First-principles data

r2SCAN+rVV10 run on Sn2Sb2Te5 (P-3m1, no. 164) finished: Sn 5s partial density of states at the Fermi level per eV per Sn atom = 0.017, Sn 5p partial density of states at the Fermi level per eV per Sn atom = 0.024, Sb 5s partial density of states at the Fermi level per eV per Sb atom = 0.003, Sb 5p partial density of states at the Fermi level per eV per Sb atom = 0.14, Te 5s partial density of states at the Fermi level per eV per Te atom = 0.006, Te 5p partial density of states at the Fermi level per eV per Te atom = 0.046
r2SCAN+rVV10 run on AuBi2As (R3m, no. 160) finished: Au 5d partial density of states at the Fermi level per eV per Au atom = 0.074, Bi 6s partial density of states at the Fermi level per eV per Bi atom = 0.025, Bi 6p partial density of states at the Fermi level per eV per Bi atom = 0.48, As 4s partial density of states at the Fermi level per eV per As atom = 0.041, As 4p partial density of states at the Fermi level per eV per As atom = 0.26
r2SCAN run on CoZn5 (Cmmm, no. 65) finished: Co 3d partial density of states at the Fermi level per eV per Co atom = 0.64, Zn 3d partial density of states at the Fermi level per eV per Zn atom = 0.006
r2SCAN run on La3Pd3Si (C2/m, no. 12) finished: La 5d partial density of states at the Fermi level per eV per La atom = 0.92, La 4f partial density of states at the Fermi level per eV per La atom = 0.086, Pd 4d partial density of states at the Fermi level per eV per Pd atom = 0.14, Si 3p partial density of states at the Fermi level per eV per Si atom = 0.43
r2SCAN run on LaBC (P212121) finished: La 5d partial density of states at the Fermi level per eV per La atom = 0.53, La 4f partial density of states at the Fermi level per eV per La atom = 0.090, B 2p partial density of states at the Fermi level per eV per B atom = 0.14, C 2p partial density of states at the Fermi level per eV per C atom = 0.11
r2SCAN run on Ag5Sb3 (Cmmm) finished: Ag 4d partial density of states at the Fermi level per eV per Ag atom = 0.049, Sb 5s partial density of states at the Fermi level per eV per Sb atom = 0.057, Sb 5p partial density of states at the Fermi level per eV per Sb atom = 0.52
r2SCAN run on ScZr5In2 (Pbam, no. 55) finished: Sc 3d partial density of states at the Fermi level per eV per Sc atom = 1.00, Zr 4d partial density of states at the Fermi level per eV per Zr atom = 1.11, In 5s partial density of states at the Fermi level per eV per In atom = 0.010, In 5p partial density of states at the Fermi level per eV per In atom = 0.19
r2SCAN run on VCrGa (C2/m, no. 12) finished: V 3d partial density of states at the Fermi level per eV per V atom = 0.57, Cr 3d partial density of states at the Fermi level per eV per Cr atom = 0.40, Ga 4s partial density of states at the Fermi level per eV per Ga atom = 0.008, Ga 4p partial density of states at the Fermi level per eV per Ga atom = 0.073
r2SCAN run on SrMg2Cu (Cmcm, no. 63) finished: Sr 4d partial density of states at the Fermi level per eV per Sr atom = 0.83, Cu 3d partial density of states at the Fermi level per eV per Cu atom = 0.053
r2SCAN run on Rh5CuZn2B2 (P4/mbm) finished: Rh 4d partial density of states at the Fermi level per eV per Rh atom = 0.53, Cu 3d partial density of states at the Fermi level per eV per Cu atom = 0.31, Zn 3d partial density of states at the Fermi level per eV per Zn atom = 0.007, B 2p partial density of states at the Fermi level per eV per B atom = 0.12
r2SCAN run on Pd5PtZn4 (P4/mmm, no. 123) finished: Pd 4d partial density of states at the Fermi level per eV per Pd atom = 0.17, Pt 5d partial density of states at the Fermi level per eV per Pt atom = 0.79, Zn 3d partial density of states at the Fermi level per eV per Zn atom = 0.007
r2SCAN run on Sc4Ru3Ir (I4/mmm, no. 139) finished: Sc 3d partial density of states at the Fermi level per eV per Sc atom = 0.42, Ru 4d partial density of states at the Fermi level per eV per Ru atom = 0.50, Ir 5d partial density of states at the Fermi level per eV per Ir atom = 0.21
r2SCAN run on Y2InAlC (P4/mmm) finished: Y 4d partial density of states at the Fermi level per eV per Y atom = 0.28, In 5s partial density of states at the Fermi level per eV per In atom = 0.011, In 5p partial density of states at the Fermi level per eV per In atom = 0.20, Al 3p partial density of states at the Fermi level per eV per Al atom = 0.12, C 2p partial density of states at the Fermi level per eV per C atom = 0.081
r2SCAN run on TiNi9Ge2 (P4/mmm, no. 123) finished: Ti 3d partial density of states at the Fermi level per eV per Ti atom = 0.096, Ni 3d partial density of states at the Fermi level per eV per Ni atom = 0.52, Ge 4s partial density of states at the Fermi level per eV per Ge atom = 0.019, Ge 4p partial density of states at the Fermi level per eV per Ge atom = 0.11
r2SCAN run on Sc10In3Te3 (P-62m, no. 189) finished: Sc 3d partial density of states at the Fermi level per eV per Sc atom = 0.67, In 5s partial density of states at the Fermi level per eV per In atom = 0.004, In 5p partial density of states at the Fermi level per eV per In atom = 0.13, Te 5s partial density of states at the Fermi level per eV per Te atom = 0.006, Te 5p partial density of states at the Fermi level per eV per Te atom = 0.034
r2SCAN run on La4B2N5 (C2/m, no. 12) finished: La 5d partial density of states at the Fermi level per eV per La atom = 0.16, La 4f partial density of states at the Fermi level per eV per La atom = 0.031, B 2p partial density of states at the Fermi level per eV per B atom = 0.082, N 2p partial density of states at the Fermi level per eV per N atom = 0.043
r2SCAN run on Ti5TaFe4 (P4/mmm) finished: Ti 3d partial density of states at the Fermi level per eV per Ti atom = 0.36, Ta 5d partial density of states at the Fermi level per eV per Ta atom = 0.54, Fe 3d partial density of states at the Fermi level per eV per Fe atom = 0.18
r2SCAN run on Mg2Pt5Au (Pbam, no. 55) finished: Pt 5d partial density of states at the Fermi level per eV per Pt atom = 0.88, Au 5d partial density of states at the Fermi level per eV per Au atom = 0.32
r2SCAN run on Ba4Rh3ZrO12 (R-3m) finished: Ba 5d partial density of states at the Fermi level per eV per Ba atom = 0.045, Rh 4d partial density of states at the Fermi level per eV per Rh atom = 1.06, Zr 4d partial density of states at the Fermi level per eV per Zr atom = 0.015, O 2p partial density of states at the Fermi level per eV per O atom = 0.28
r2SCAN run on HfZrAu2Ga2 (P-6m2, no. 187) finished: Hf 5d partial density of states at the Fermi level per eV per Hf atom = 0.64, Zr 4d partial density of states at the Fermi level per eV per Zr atom = 0.73, Au 5d partial density of states at the Fermi level per eV per Au atom = 0.083, Ga 4s partial density of states at the Fermi level per eV per Ga atom = 0.007, Ga 4p partial density of states at the Fermi level per eV per Ga atom = 0.10
r2SCAN run on Sr2NiCuAl4 (Amm2, no. 38) finished: Sr 4d partial density of states at the Fermi level per eV per Sr atom = 0.53, Ni 3d partial density of states at the Fermi level per eV per Ni atom = 0.37, Cu 3d partial density of states at the Fermi level per eV per Cu atom = 0.076, Al 3p partial density of states at the Fermi level per eV per Al atom = 0.41
r2SCAN+rVV10 run on BaSrAu (P3m1, no. 156) finished: Ba 5d partial density of states at the Fermi level per eV per Ba atom = 1.09, Sr 4d partial density of states at the Fermi level per eV per Sr atom = 0.89, Au 5d partial density of states at the Fermi level per eV per Au atom = 0.033
r2SCAN run on Zr2CrNi9 (P4/mmm) finished: Zr 4d partial density of states at the Fermi level per eV per Zr atom = 0.21, Cr 3d partial density of states at the Fermi level per eV per Cr atom = 2.78, Ni 3d partial density of states at the Fermi level per eV per Ni atom = 0.46
r2SCAN run on Sr2Pd5As3 (Ibam, no. 72) finished: Sr 4d partial density of states at the Fermi level per eV per Sr atom = 0.41, Pd 4d partial density of states at the Fermi level per eV per Pd atom = 0.46, As 4s partial density of states at the Fermi level per eV per As atom = 0.041, As 4p partial density of states at the Fermi level per eV per As atom = 0.69